Calculated properties

MnCoNi6 (Pmm2) / DFT (PBEsol) / conventional cell volume: 84.87 Å³ / number of atoms in the cell: 8
Zn3As2S2 (C222) / r2SCAN+rVV10 / conventional cell volume: 600.3 Å³ / number of formula units Z: 4